First-principles data

crystal, space group, functional, result
RbNdTe2, No. 166, r2SCAN+rVV10 and r2SCAN, Frohlich constant for electrons 1.72; electron polaron binding energy 33 meV; electron polaron effective mass 0.69 m₀; valence-band Fröhlich constant 1.69; binding energy of the hole polaron 32 meV; effective mass of the hole polaron 0.68 m₀
AgZnVO4, No. 82, DFT (r2SCAN), Frohlich constant for electrons 3.06; electron polaron binding energy 150 meV; electron polaron effective mass 3.0 m₀; average longitudinal optical (LO) phonon energy 47 meV
Sr2SnO4, Cmce, DFT (r2SCAN), Frohlich constant for electrons 2.23; electron polaron binding energy 123 meV; electron polaron effective mass 0.62 m₀; valence-band Fröhlich constant 6.20; average longitudinal optical (LO) phonon energy 53 meV
CaMg3SiN4, No. 88, DFT (r2SCAN), Frohlich constant for electrons 1.36; electron polaron binding energy 87 meV; electron polaron effective mass 0.46 m₀; average longitudinal optical (LO) phonon energy 62 meV
In2Te2S, No. 44, r2SCAN+rVV10 and r2SCAN, Frohlich constant for electrons 0.492; electron polaron binding energy 9.6 meV; electron polaron effective mass 0.16 m₀; valence-band Fröhlich constant 0.949; average longitudinal optical (LO) phonon energy 19 meV
Bi2Mo3O12, No. 14, DFT (r2SCAN), Frohlich constant for electrons 5.04; electron polaron binding energy 266 meV; valence-band Fröhlich constant 3.75; binding energy of the hole polaron 193 meV; average longitudinal optical (LO) phonon energy 49 meV
hexagonal Y2O2S, -, DFT (r2SCAN), Frohlich constant for electrons 1.71; electron polaron binding energy 106 meV; electron polaron effective mass 0.95 m₀; valence-band Fröhlich constant 2.43; binding energy of the hole polaron 153 meV
La(CN2)F, No. 63, DFT (r2SCAN), Frohlich constant for electrons 2.99; electron polaron binding energy 156 meV; electron polaron effective mass 1.8 m₀; valence-band Fröhlich constant 3.03; binding energy of the hole polaron 156 meV; effective mass of the hole polaron 1.8 m₀